## Li3N in P6/mmm
GGA-PBE results
unit-cell volume (Z = 1): 44.21 Å³

## HgTl2GeCl6 in P-1, triclinic
r2SCAN+rVV10 results
unit-cell volume (10 atoms): 272.6 Å³
volume per atom: 27.26 Å³

## Ti2CrOs3 in P-3m1
r²SCAN results
volume of the conventional unit cell (Z = 1): 85.50 Å³

## Lu2Sr2BaO5Te in I4mm, tetragonal
MACE-MPA-0 (machine-learned potential) results
unit cell volume (Z = 4): 868.3 Å³

## Ga4Mn in Im-3m, cubic
GGA-PBE results
conventional cell volume (10 atoms): 175.8 Å³
volume per atom: 17.58 Å³

## Ti2Ni in I4/mmm
GGA-PBEsol results
unit cell volume: 84.70 Å³
number of formula units Z: 2
volume per atom: 14.12 Å³

## AlGaInP3 in Cm, monoclinic
GGA-PBEsol results
volume of the unit cell (Z = 2): 262.1 Å³
volume per atom: 21.84 Å³

## SiSn in Cm, monoclinic
LDA results
volume of the conventional unit cell: 671.2 Å³
number of formula units Z: 12

## Ba2FeNiO6 in P4/mmm
GGA-PBE results
unit cell volume: 125.7 Å³
number of atoms in the cell: 10

## LiS (dilithium disulfide) in P63/mmc, hexagonal
BLYP results
unit cell volume (8 atoms): 140.2 Å³
volume per atom: 17.53 Å³

## CdPd3Fe in Cmmm, orthorhombic
r²SCAN results
cell volume (Z = 4): 306.0 Å³

## Si5C3 in P-43m, cubic
GGA-PBEsol results
unit cell volume: 99.84 Å³
number of atoms in the cell: 8

## TlGeClF2 in P21/m, monoclinic
GGA-PBE results
unit cell volume (Z = 2): 257.3 Å³
volume per atom: 25.73 Å³

## Lu2SeO5 in Aem2, orthorhombic
r2SCAN+D3(BJ) results
unit-cell volume: 868.6 Å³
number of formula units Z: 8

## delafossite silver aluminium oxide in R-3m, rhombohedral
GGA-PBEsol results
unit cell volume (hexagonal axes): 131.5 Å³
number of atoms in the cell: 12

## ZrCoSn in P-62m
GGA-PBEsol results
conventional cell volume (Z = 3): 153.3 Å³
volume per atom: 17.04 Å³

## TaK3O8 in I-42m, tetragonal
GGA-PBEsol results
conventional cell volume: 359.7 Å³
number of formula units Z: 2

## ordered Ge0.2Sn0.8S in R-3m, rhombohedral
GGA-PBEsol results
unit cell volume (hexagonal axes): 681.1 Å³
number of atoms in the cell: 30

## CuPtRh in P3m1, trigonal
r²SCAN results
conventional cell volume: 82.32 Å³
number of formula units Z: 2
volume per atom: 13.72 Å³

## Zn2Cd4S3Se3 in P-3m1, trigonal
MACE-MPA-0 (machine-learned potential) results
unit cell volume: 249.5 Å³
number of atoms in the cell: 12
volume per atom: 20.79 Å³

## Ga3AuAg3 in Amm2, orthorhombic
MACE-MPA-0 (machine-learned potential) results
conventional cell volume (Z = 4): 503.7 Å³
volume per atom: 17.99 Å³

## MoNi9Sb2 in P4/mmm
MACE-MPA-0 (machine-learned potential) results
cell volume V (Z = 1): 151.9 Å³
volume per atom: 12.66 Å³

## HgZnBa3P4 in Cm, monoclinic
r²SCAN results
cell volume (Z = 2): 484.0 Å³

## Cu8Ba15NaO24 in C2, monoclinic
r2SCAN+U results
volume of the conventional unit cell: 1621 Å³
number of atoms in the cell: 96